Calculated properties

Formula & Symmetry & Theory & Intensity reflection coefficient at 450 nm [%] & Intensity reflection coefficient at 550 nm [%] & Intensity reflection coefficient at 633 nm [%] & Intensity reflection coefficient at 650 nm [%] \\
\hline
La2GaSn8 & P4/mmm & r2SCAN & 69 & 72 & 72 & 72 \\